Simulation summary

* Zn3Te2S (space group P21): r2SCANh volume of the unit cell (Z = 4) 607.0 Å³, volume per atom 25.29 Å³
* CoGe2O6 (space group P42/mnm): r²SCAN volume of the unit cell (Z = 2) 163.6 Å³
* Heusler Pd2ZrAl (space group Fm-3m): MACE-MPA-0 (a learned potential that was trained on PBE), at its own relaxed structure and not DFT's volume of the unit cell 271.4 Å³, number of formula units Z 4
* USi2B2 (space group C2/m): r²SCAN volume of the unit cell (20 atoms) 262.8 Å³
* Co2Al3 (space group I4/mmm): TM volume of the unit cell (10 atoms) 120.4 Å³
* tetragonal AuCsCl3 perovskite: revPBE+D3 volume of the unit cell 621.2 Å³, number of formula units Z 4
* Al3Zn3Cu3NiCo2 (space group Cmm2): r2SCAN+rVV10 volume of the unit cell (24 atoms) 289.1 Å³
* CrCs2P2 (space group P-1): HSE06+D3 volume of the unit cell 311.7 Å³, number of formula units Z 2, volume per atom 31.17 Å³
* Zr2Ta2C3Si (space group R3m): PET-OMAD-S (machine-learned potential) volume of the unit cell (hexagonal axes) 318.5 Å³, number of formula units Z 3
* HfNbZr2O8 (space group I-42m): GGA-PBE volume of the unit cell (24 atoms) 272.6 Å³, volume per atom 11.36 Å³
* VTiC2 (space group R-3m): GGA-PBE volume of the unit cell (hexagonal axes) 114.4 Å³, number of atoms in the cell 12
* Lu2RuIr (space group Fm-3m): GGA-PBEsol volume of the unit cell (16 atoms) 287.1 Å³
* NiFe (space group Pm-3m): GGA-PBEsol volume of the unit cell (2 atoms) 22.20 Å³
* SnPbTi2O6 (space group I4mm): SCAN volume of the unit cell (20 atoms) 263.4 Å³
* PbPd2 (space group Pnma): r²SCAN volume of the unit cell (Z = 4) 219.5 Å³
* Ge2SeCl2 (space group P-3m1): r2SCAN+D4 volume of the unit cell (5 atoms) 123.8 Å³
* BaSi2 (space group P63/mmc): GGA-PBEsol volume of the unit cell (6 atoms) 146.0 Å³
* ordered Sn0.4Si0.4Ge0.2 (space group R3m): r2SCAN+SOC volume of the unit cell (hexagonal axes) 788.3 Å³, number of atoms in the cell 30
* rock-salt CaS: r2SCAN+rVV10 volume of the unit cell (Z = 4) 182.7 Å³
* Ta4LaB4C (space group Pmmn): GGA-PBE volume of the unit cell 260.8 Å³, number of formula units Z 2
* Pt3S2 (space group R32): HSE06 volume of the unit cell (hexagonal axes, Z = 3) 253.0 Å³
* HfTi2N2 (space group Immm): r²SCAN volume of the unit cell (10 atoms) 123.0 Å³, volume per atom 12.30 Å³
* PdY2Te (space group R3m): r²SCAN volume of the unit cell (hexagonal axes, 12 atoms) 328.7 Å³, volume per atom 27.39 Å³
* Rh18B11 (space group P1): r²SCAN volume of the unit cell (Z = 1) 318.1 Å³
* RhNbAs2 (space group Pnma): GGA-PBEsol volume of the unit cell (Z = 4) 254.9 Å³
* TaTi2CN2 (space group I4/mmm): r²SCAN volume of the unit cell (Z = 2) 121.2 Å³
* LiGeN (space group P63mc): mBEEF volume of the unit cell (6 atoms) 71.32 Å³
* vacancy-ordered double perovskite PtCs2I6: r2SCAN+rVV10 volume of the unit cell 1454 Å³, number of formula units Z 4
* ordered TlAlW1.5Mo0.5O8 (space group P3m1): r2SCAN+rVV10 volume of the unit cell (24 atoms) 386.2 Å³, volume per atom 16.09 Å³
* Ac3La3B2N7 (space group Cm): r2SCAN+rVV10 volume of the unit cell 501.6 Å³, number of atoms in the cell 30, volume per atom 16.72 Å³
* Tl3CS3Cl (space group R3m): r2SCAN+rVV10 volume of the unit cell (hexagonal axes) 601.4 Å³, number of atoms in the cell 24
* IrLaGe3 (space group I4mm): vdW-DF-C09 volume of the unit cell 199.3 Å³, number of formula units Z 2